First-principles data

Ba1 Cu1 Sc1 Se3 (space group P21/m) was studied in PBEsol, where its unit cell volume equals 288.8 Å³, its number of formula units Z equals 2 and its volume per atom equals 24.06 Å³.
H1 Mo1 Ti1 (space group Cm) was studied in MACE-MPA-0 (machine-learned potential), where its cell volume V equals 69.79 Å³, its number of atoms in the cell equals 6 and its volume per atom equals 11.63 Å³.